Calculated properties

[HSE06 fit to orders, Monte Carlo] FeKNa2O3 [Pnma], transition: Néel: antiferromagnetic ordering temperature T_N by HSE06 total-energy mapping = 70 K